Simulation summary

r2SCAN meta-GGA gives Y3Fe4B4C3 (space group I4/mmm) an electron occupation of the 2p subshell per carbon atom of 3.3 and a centre of gravity of the occupied C 2p states with respect to the Fermi energy of -3.49 eV.